trigonal CaHf2P3 [P-3m1]
functional: DFT (r2SCAN)
Drude plasma energy ħΩ_p: 3.91 eV
Fermi-surface rms average of vF: 7.20 ×10⁵ m/s
ρ·λ: 23.5 ×10⁻¹⁶ Ω m²
smallest principal plasma frequency: 2.23 eV
ωp,max: 4.52 eV
ρλ product along the best axis: 17.6 ×10⁻¹⁶ Ω m²

monoclinic Hf2Ni3Cu4 [C2/m]
functional: DFT (r2SCAN)
Drude plasma energy ħΩ_p: 2.96 eV
Fermi-surface rms average of vF: 3.56 ×10⁵ m/s
ρ·λ: 21.2 ×10⁻¹⁶ Ω m²
smallest principal plasma frequency: 2.67 eV
ωp,max: 3.40 eV
ρλ product along the best axis: 16.4 ×10⁻¹⁶ Ω m²

monoclinic Na2PaTiS4 [P2/m]
functional: DFT (r2SCAN)
Drude plasma energy ħΩ_p: 0.37 eV
Fermi-surface rms average of vF: 1.86 ×10⁵ m/s
ρ·λ: 715 ×10⁻¹⁶ Ω m²
smallest principal plasma frequency: 0.05 eV
ωp,max: 0.56 eV
ρλ product along the best axis: 310 ×10⁻¹⁶ Ω m²

tetragonal SrIr4Ge6 [I-42m]
functional: DFT (r2SCAN)
Drude plasma energy ħΩ_p: 3.00 eV
Fermi-surface rms average of vF: 6.24 ×10⁵ m/s
ρ·λ: 36.0 ×10⁻¹⁶ Ω m²
smallest principal plasma frequency: 1.16 eV
ωp,max: 3.58 eV
ρλ product along the best axis: 25.4 ×10⁻¹⁶ Ω m²

monoclinic Ni6Al3Si [P2_1/m]
functional: DFT (r2SCAN)
Drude plasma energy ħΩ_p: 4.60 eV
Fermi-surface rms average of vF: 4.23 ×10⁵ m/s
ρ·λ: 10.4 ×10⁻¹⁶ Ω m²
smallest principal plasma frequency: 3.76 eV
ωp,max: 5.37 eV
ρλ product along the best axis: 7.65 ×10⁻¹⁶ Ω m²

cubic NaSrB12 [Fm-3m]
functional: DFT (r2SCAN)
Drude plasma energy ħΩ_p: 3.89 eV
Fermi-surface rms average of vF: 7.43 ×10⁵ m/s
ρ·λ: 24.3 ×10⁻¹⁶ Ω m²

hexagonal Ca3In3SnBi2 [P-62m]
functional: r2SCAN+rVV10
Drude plasma energy ħΩ_p: 4.01 eV
Fermi-surface rms average of vF: 6.49 ×10⁵ m/s
ρ·λ: 21.4 ×10⁻¹⁶ Ω m²
smallest principal plasma frequency: 3.08 eV
ωp,max: 4.40 eV
ρλ product along the best axis: 17.9 ×10⁻¹⁶ Ω m²

monoclinic Au2Sn2Sb [Cc]
functional: r2SCAN+rVV10
Drude plasma energy ħΩ_p: 4.28 eV
Fermi-surface rms average of vF: 6.83 ×10⁵ m/s
ρ·λ: 19.3 ×10⁻¹⁶ Ω m²
smallest principal plasma frequency: 3.93 eV
ωp,max: 4.69 eV
ρλ product along the best axis: 16.8 ×10⁻¹⁶ Ω m²

monoclinic Ni4PdSe8 [C2/m]
functional: DFT (r2SCAN)
Drude plasma energy ħΩ_p: 2.94 eV
Fermi-surface rms average of vF: 3.53 ×10⁵ m/s
ρ·λ: 21.9 ×10⁻¹⁶ Ω m²
smallest principal plasma frequency: 2.70 eV
ωp,max: 3.16 eV
ρλ product along the best axis: 19.0 ×10⁻¹⁶ Ω m²

monoclinic Ag5Au2Zn5 [C2/m]
functional: DFT (r2SCAN)
Drude plasma energy ħΩ_p: 7.53 eV
Fermi-surface rms average of vF: 12.0 ×10⁵ m/s
ρ·λ: 10.9 ×10⁻¹⁶ Ω m²
smallest principal plasma frequency: 6.74 eV
ωp,max: 7.96 eV
ρλ product along the best axis: 9.97 ×10⁻¹⁶ Ω m²

orthorhombic SrAu3Ga5 [Cmcm]
functional: DFT (r2SCAN)
Drude plasma energy ħΩ_p: 4.11 eV
Fermi-surface rms average of vF: 7.09 ×10⁵ m/s
ρ·λ: 21.7 ×10⁻¹⁶ Ω m²
smallest principal plasma frequency: 3.62 eV
ωp,max: 4.58 eV
ρλ product along the best axis: 17.5 ×10⁻¹⁶ Ω m²

LaPtCu2 [R3m]
functional: DFT (r2SCAN)
Drude plasma energy ħΩ_p: 3.93 eV
Fermi-surface rms average of vF: 5.59 ×10⁵ m/s
ρ·λ: 18.8 ×10⁻¹⁶ Ω m²
smallest principal plasma frequency: 2.55 eV
ωp,max: 4.47 eV
ρλ product along the best axis: 15.1 ×10⁻¹⁶ Ω m²

monoclinic NiPt6Ga2 [C2/m]
functional: DFT (r2SCAN)
Drude plasma energy ħΩ_p: 3.36 eV
Fermi-surface rms average of vF: 3.31 ×10⁵ m/s
ρ·λ: 16.5 ×10⁻¹⁶ Ω m²
smallest principal plasma frequency: 2.24 eV
ωp,max: 4.06 eV
ρλ product along the best axis: 12.0 ×10⁻¹⁶ Ω m²

cubic Na2Mg2F7 [Fd-3m]
functional: DFT (r2SCAN)
Drude plasma energy ħΩ_p: 0.64 eV
Fermi-surface rms average of vF: 0.40 ×10⁵ m/s
ρ·λ: 57.3 ×10⁻¹⁶ Ω m²
spin polarization P of the electric current: -100 %

monoclinic Ta5Nb4Al [C2/m]
functional: DFT (r2SCAN)
Drude plasma energy ħΩ_p: 3.22 eV
Fermi-surface rms average of vF: 2.74 ×10⁵ m/s
ρ·λ: 14.6 ×10⁻¹⁶ Ω m²
smallest principal plasma frequency: 2.84 eV
ωp,max: 3.65 eV
ρλ product along the best axis: 11.7 ×10⁻¹⁶ Ω m²

WRhIr4 [Cmmm]
functional: DFT (r2SCAN)
Drude plasma energy ħΩ_p: 5.80 eV
Fermi-surface rms average of vF: 5.64 ×10⁵ m/s
ρ·λ: 8.93 ×10⁻¹⁶ Ω m²
smallest principal plasma frequency: 4.54 eV
ωp,max: 6.97 eV
ρλ product along the best axis: 6.35 ×10⁻¹⁶ Ω m²